Computed values

LaRhPd2Ga4 (R-3m, no. 166) was studied in DFT (r2SCAN), where its E_above_hull equals 71 meV per atom, its atomisation energy per atom equals 4.34 eV per atom, its electronic density of states at the Fermi level N(E_F) equals 0.33 per eV per atom, its band-structure Sommerfeld coefficient γ_band equals 6.32 mJ/(mol K²) and its ρ equals 8.53 g/cm3.